formula	symmetry	method	energy above the ground-state hull [meV atom⁻¹]	energy of cohesion [eV per atom]	DOS(E_F) [per eV per atom]	γ_band [mJ/(mol K²)]	density [g/cm3]
tetragonal Sr₅Ag₃	I4/mcm	r²SCAN	4	2.41	0.59	11.12	4.41